Calculated properties

LaPdCuZn (space group R3m) by r²SCAN => enthalpy of formation -0.5 eV/atom
Nb2MoRu (space group Fm-3m, no. 225) by RPA@r2SCAN => enthalpy of formation -0.3 eV/atom
Ni8Pt6Al (space group P-1, no. 2) by r²SCAN => enthalpy of formation -0.2 eV/atom
NiAl6Si2 (space group P-62m) by r²SCAN => enthalpy of formation -0.1 eV/atom
Tb5Ge3B (space group P63/mcm) by r²SCAN => enthalpy of formation -0.8 eV/atom
hematite (Fe2O3) by AM05 (remark: doubtful: it includes the strain energy of another functional's geometry) => enthalpy of formation -1.1 eV/atom [experiment: formation enthalpy -822.2 kJ/mol (trigonal, 293 K)]
Zr3N (space group R-3c, no. 167) by SevenNet-l3i5 (machine-learned potential) => enthalpy of formation -1.0 eV/atom
NiCuSi2 (space group Cmm2, no. 35) by r²SCAN => enthalpy of formation -0.3 eV/atom
Sr3ZnO4 (space group Pm-3m, no. 221) by HSE => enthalpy of formation -2.3 eV/atom
Sr3Sn2O7 (space group Cmcm, no. 63) by r²SCAN => enthalpy of formation -2.6 eV/atom
Na2ZnPH (space group P2_1/m, no. 11) by r²SCAN => enthalpy of formation -0.4 eV/atom
Ag4V2O7 (space group Pbca, no. 61) by BLYP (remark: it relaxed far from the starting structure) => enthalpy of formation -1.5 eV/atom
LiAcPd2Ge (space group I-4m2, no. 119) by r²SCAN => enthalpy of formation -0.7 eV/atom
CsFe2O4 (space group P6322) by r2SCAN+U => enthalpy of formation -1.5 eV/atom
Ba2In2Se5 (space group Pbca, no. 61) by r2SCAN+rVV10 => enthalpy of formation -1.5 eV/atom
Cu4(PO4)3 (space group P-1, no. 2) by r²SCAN => enthalpy of formation -1.6 eV/atom
MgScPt2Ga2 (space group P-3m1, no. 164) by r²SCAN => enthalpy of formation -0.9 eV/atom
TaCoSi (space group Pnma, no. 62) by r²SCAN => enthalpy of formation -0.7 eV/atom
YHfCu (space group I4/mmm, no. 139) by r²SCAN => enthalpy of formation -0.1 eV/atom
Pb2HgSnSe4 (space group R-3m, no. 166) by PET-OMat-S (machine-learned potential) => enthalpy of formation -0.4 eV/atom
TaO2 (space group P2_1/c, no. 14), spin polarization neglected by r²SCAN => enthalpy of formation -2.9 eV/atom
CaNi4O8 (space group R-3m, no. 166) by r2SCAN+U => enthalpy of formation -1.3 eV/atom
La8AgZn2 (space group C2/m) by r²SCAN => enthalpy of formation -0.2 eV/atom
Au2PdInSb (space group P3m1, no. 156) by r²SCAN => enthalpy of formation -0.1 eV/atom
InGa3NSb3 (space group P3m1, no. 156) by GGA-PBEsol => enthalpy of formation 0.2 eV/atom
FrAcO2 (space group P6_3/mmc, no. 194) by r²SCAN => enthalpy of formation -2.7 eV/atom
Nb5Si3 (space group I4/mcm, no. 140) by r²SCAN => enthalpy of formation -0.7 eV/atom [experiment: formation enthalpy -486 kJ/mol (298 K)]
La2AsSe (space group I41/amd) by r2SCAN+rVV10 => enthalpy of formation -2.1 eV/atom
CaPtSi3 (space group Cmmm, no. 65) by optB86b-vdW (remark: doubtful: it includes the strain energy of another functional's geometry) => enthalpy of formation -0.6 eV/atom
ZrPd5Zn (space group P4/mmm, no. 123) by HSE => enthalpy of formation -0.8 eV/atom
Ca3ScAu4 (space group P4/mmm, no. 123) by r²SCAN => enthalpy of formation -0.8 eV/atom
Ba2TaNbO6 (space group Fm-3m, no. 225) by HSE (remark: doubtful: it includes the strain energy of another functional's geometry) => enthalpy of formation -2.9 eV/atom